{"formula": "CsNaNp2Cl8", "sg": "C2/m", "xc": "r²SCAN+rVV10 shifted to the HSE06 gap", "refractive index n (λ → ∞)": 1.76, "ε_∞": 3.11, "refractive index n (λ = 589 nm)": 1.79, "Δn (long-wavelength limit)": 0.008, "589 nm birefringence": 0.009, "V-number": 38}
{"formula": "Mo2TcSi (212) surface", "sg": "P42/mmc, No. 131", "xc": "r²SCAN", "surface formation energy [J m⁻²]": 2.8}